Calculated properties

LiCuS (space group F-43m), temperature: 300
functional: Boltzmann equation in r2SCAN+D4
mean relative phonon linewidth at 300 K (BTE, r2SCAN): 10.38 %